Calculated properties

Cs4TlBr5 in I4 (+1% biaxial strain in the (001) plane, other dimensions held) was studied in DFT (r2SCAN), where its wavenumber of the lowest-lying optical phonon at the Brillouin zone centre (negative if imaginary) equals 28.69 cm^-1, its average ε_∞ equals 2.679, its mean long-wavelength refractive index equals 1.637 and its signed birefringence (n_ε − n_ω) equals 0.001.